- TiNi$_6$Cu [P4/mmm]: r2SCAN magnetic moment 1.88 μB per formula unit
- MnAgP [P$\bar{6}$2m]: PBE (remark: not the ground state) magnetic moment 4.23 μB per formula unit
- Heusler CrFe$_2$Ga: r2SCAN-L magnetic moment 1.01 μB per formula unit
- Sc$_3$Ti$_5$SbO$_{16}$ [C2/m]: r2SCAN magnetic moment 0.00 μB per formula unit
- La$_8$Co$_3$Ga$_5$O$_{24}$ [R$\bar{3}$]: r2SCAN+U magnetic moment 0.00 μB per formula unit
- BaLaFe$_4$O$_7$ [I$\bar{4}$]: optB88-vdW (remark: another spin order may be lower) magnetic moment 17.00 μB per formula unit
- luzonite Ga3AlAs4 [P-43m]: HSE06 magnetic moment 0.00 μB per formula unit
- RuRh$_4$Co$_5$ [P4/mmm]: LDA (VWN) (remark: another spin order may be lower) magnetic moment 12.60 μB per formula unit
- calcium pernitride (CaN$_2$) [I4/mmm]: PBEsol magnetic moment 0.00 μB per formula unit
- Rb$_5$S$_2$Cl [P2$_1$2$_1$2$_1$]: r2SCAN+rVV10 magnetic moment 0.00 μB per formula unit
- SrCrVO$_5$ [C2/c]: r2SCAN+U magnetic moment 0.00 μB per formula unit
- VRhGe [Pnma]: r2SCAN magnetic moment 0.00 μB per formula unit